Within r2SCAN, bismuth magnesium indium oxide (BiMg2InO6) [R3] is found to have an electron Frohlich coupling of 1.16, an electron polaron binding of 79 meV, an electron polaron mass of 0.44 m_e and a mean longitudinal polar phonon of 68 meV.

the Tl-Sn compound Tl4Sn [R-3m] was studied in r²SCAN+rVV10, where its bulk modulus equals 40 GPa.